DFT results

Calculations on Ba3SrMg4Ag4 (Amm2) with r2SCAN meta-GGA yield a unit cell volume (24 atoms) of 740.4 Å³.